First-principles data

NaMn₅Br₁₂ in C2/m by r2SCAN+U+rVV10 => energy above hull 23 meV/atom, density 4.28 g/cm³
CsNaAu₂ in Pnma by r2SCAN => energy above hull 33 meV/atom, cohesive energy 2.48 eV/atom, density 7.09 g/cm³, formation energy with spin-orbit coupling -0.289 eV/atom
K₂TaCl₄F₂ in C2/m by r2SCAN+rVV10 => energy above hull 16 meV/atom, cohesive energy 4.35 eV/atom, density 3.48 g/cm³, formation energy with spin-orbit coupling -2.435 eV/atom
Rb₂FeCl₄ in I4/mmm by r2SCAN+U+rVV10 => energy above hull 0.0 meV/atom, density 3.10 g/cm³
CuMg2F6 in Cmce by r2SCAN => energy above hull 86 meV/atom, cohesive energy 4.48 eV/atom, density 3.92 g/cm³
CsBiCuCl₆ in C2 by r2SCAN+U+rVV10 => energy above hull 62 meV/atom, density 3.46 g/cm³, formation energy with spin-orbit coupling -1.209 eV/atom
NaLi₃Mg₄F₁₂ in Im3̄ by r2SCAN => energy above hull 32 meV/atom, cohesive energy 4.68 eV/atom, density 2.99 g/cm³
HgCrBr₃ in R3̄ by r2SCAN+U+rVV10 => energy above hull 82 meV/atom, density 5.32 g/cm³, formation energy with spin-orbit coupling -0.695 eV/atom
Ti₃NbO₈ in C2/m by r2SCAN+U => energy above hull 6 meV/atom, density 4.63 g/cm³
CuAl₅Se₈ in C2 by r2SCAN => energy above hull 0.0 meV/atom, cohesive energy 3.94 eV/atom, density 4.12 g/cm³
Mg3ZnPo4 in P-43m by r2SCAN+rVV10 => energy above hull 14 meV/atom, cohesive energy 2.72 eV/atom, density 5.77 g/cm³, formation energy with spin-orbit coupling -0.497 eV/atom
BaTlInAs₂ in C2/m by r2SCAN+rVV10 => energy above hull 35 meV/atom, cohesive energy 3.34 eV/atom, density 6.66 g/cm³, formation energy with spin-orbit coupling -0.668 eV/atom
Sr₂VWO₆ in Fm3̄m by r2SCAN+U => energy above hull 0.0 meV/atom, density 6.75 g/cm³
TlFeBr₂F in P4/mmm by r2SCAN+U => energy above hull 15 meV/atom, density 6.19 g/cm³, formation energy with spin-orbit coupling -1.362 eV/atom
BaNiF₄ in Cmc2₁ by r2SCAN+U => energy above hull 2 meV/atom, density 5.16 g/cm³
NbMoS₄ in Cmm2 by r2SCAN+rVV10 => energy above hull 19 meV/atom, cohesive energy 5.27 eV/atom, density 4.62 g/cm³